Computed values

When monoclinic La₄SnAs₂Se in P2/m is calculated with r2SCAN+rVV10, the occupied Sn 5p band centre relative to E_F is -0.92 eV, the As 4s electron count per atom (filled states) is 1.5, the occupied As 4s band centre relative to E_F is -10.08 eV, the As 4p electron count per atom (filled states) is 3.8, the occupied As 4p band centre relative to E_F is -2.13 eV and the Se 4p electron count per atom (filled states) is 4.6.